DFT results

| Crystal | Space group | Theory | Result |
|---|---|---|---|
| La6PS5 | C2/m | PET-MAD-S 1.6 (machine-learned potential) | volume of the unit cell 620.4 Å³; number of formula units Z 2 |
| GaIn5As6 | Cm | PBEsol | conventional cell volume (24 atoms) 654.8 Å³; volume per atom 27.28 Å³ |
| Hg3AuCa | I4mm | PET-OMat-S (machine-learned potential) | volume of the conventional unit cell (Z = 2) 259.6 Å³ |
| FeV | P4/nmm | PBEsol | conventional cell volume (Z = 2) 46.84 Å³ |
| Al4NbLu | F-43m | PBEsol+U | unit cell volume (Z = 4) 410.1 Å³; volume per atom 17.09 Å³ |
| Mn2CuSrO5 | Pnma | r2SCAN+U | conventional cell volume 416.2 Å³; number of formula units Z 4 |
| NaGeSb | R3m | vdW-DF | volume of the conventional unit cell (hexagonal axes, Z = 3) 273.4 Å³ |
| B20 RhSi | P213 | PBEsol | cell volume V 102.0 Å³; number of atoms in the cell 8 |
| CoBTe3 | P21 | r2SCAN+rVV10 | conventional cell volume 1722 Å³; number of atoms in the cell 80 |
| Ga3W2Hf3H | P63/mcm | r2SCAN | unit cell volume (18 atoms) 279.4 Å³ |
| Zr4MoNi | F-43m | r2SCAN | cell volume V 1908 Å³; number of atoms in the cell 96; volume per atom 19.88 Å³ |
| SrLi4As2 | R-3m | r2SCAN | cell volume V (hexagonal axes, 21 atoms) 403.2 Å³ |